With Boltzmann equation in PET-MAD (on a structure that the potential relaxed and DFT didn't), we obtain for Bi2TeS2 in R-3m (temperature: 300) a mean free path above which phonons carry half of the heat at 300 K (Boltzmann transport, machine-learned potential) of 14.8 nm.